Crystal	Space group	Method	Remark	Result
Ca8Sb5P	I-4, No. 82	r2SCAN+rVV10	-	nearest neighbours (Ca–P) 2.96 Å; nearest neighbours (Ca–Sb) 3.12 Å
C5H11ClN4O	P21, No. 4	r2SCAN+rVV10	-	electron effective mass 3.20 m_e
PdSe2Br6	P-1, No. 2	r2SCAN+rVV10	-	mean on site force constant (Pd) 180 N/m; mean on site force constant (Se) 167 N/m; mean on site force constant (Br) 70 N/m
crystalline MoNi deposited on a-ZrO2, interfacial oxygen 2 nm⁻²	-	r²SCAN	a learned potential made the glass; this method failed its lab check	effective work function 4.142 eV